DFT results

[r²SCAN+rVV10] Mo4Te3 in Cccm: net moment = 0.00 μB/formula unit
[HSE06] CaRbSb in P4/nmm: net moment = 0.00 μB/formula unit
[r²SCAN] ZrScTe4 in P2/m: net moment = 0.00 μB/formula unit
[r²SCAN] Y4GaSe3 in Pm-3m: net moment = 0.00 μB/formula unit
[r²SCAN] NbFeSr2O6 in P4/mmm (remark: not the ground state): net moment = 4.75 μB/formula unit
[LDA+SOC] ScZrCoZn in P4mm: net moment = 0.00 μB/formula unit
[r²SCAN] Mg3HfAu4 in P4/mmm: net moment = 0.00 μB/formula unit
[r²SCAN] Bi3Ba2 in Immm: net moment = 0.00 μB/formula unit
[PBE] delafossite CrAgO2 (remark: not the ground state): net moment = 3.0 μB/formula unit
[GAM] InNi5 in Cmmm: net moment = 1.74 μB/formula unit
[r²SCAN+U] Ba2BiMnO6 in Fm-3m: net moment = 0.00 μB/formula unit
[r²SCAN+rVV10] 1T-TaS2: net moment = 0.00 μB/formula unit
[r²SCAN+rVV10] K2Li6ThTe6 in R-3: net moment = 0.00 μB/formula unit
[r²SCAN] Ga2Co4VZr in P4/mmm: net moment = 0.00 μB/formula unit
[r²SCAN+rVV10] HgCu2SiTe2Se2 in Fmm2: net moment = 0.00 μB/formula unit
[HSE06] half-Heusler SnIrTa: net moment = 0.00 μB/formula unit
[PBE] Al2AuLaGe in I4mm: net moment = 0.00 μB/formula unit
[PBE] Ga7Cs in R-3m: net moment = 0.00 μB/formula unit
[r²SCAN] Cr2ZrH4 in I41/a: net moment = 0.00 μB/formula unit
[rev-vdW-DF2] Bi2Sb4Te9 in P-3m1: net moment = 0.00 μB/formula unit
[r²SCAN+rVV10] SnSbO4 in Cmmm: net moment = 0.00 μB/formula unit
[r²SCAN+U] Magnéli phase Ti5O9: net moment = 0.00 μB/formula unit
[PBEsol] Co10CrTi in P1 (remark: doubtful; another spin order may be lower): net moment = 9.34 μB/formula unit
[r²SCAN+U+rVV10] MgMn2TeCl4 in P-3m1: net moment = 0.00 μB/formula unit
[r²SCAN] AlZnMn2Cs2As4 in C222 (remark: the magnetic order is undecided): net moment = 9.0 μB/formula unit
[r²SCAN] MgB2O4 in P-42m: net moment = 0.00 μB/formula unit
[HSE06] RbHgBi in P63/mmc: net moment = 0.00 μB/formula unit
[r²SCAN] Fe5NiAs6 in C2/m: net moment = 0.00 μB/formula unit
[PBEsol] TaGe in P213: net moment = 0.00 μB/formula unit
[r²SCAN] Cs2BiNbO6 in C2/m: net moment = 0.00 μB/formula unit
[LDA] FeMnSi8 in Cmmm (remark: doubtful): net moment = 0.00 μB/formula unit
[PBE+U] Cr3Fe2Sr5O14 in P-3m1 (remark: another spin order may be lower): net moment = 4.01 μB/formula unit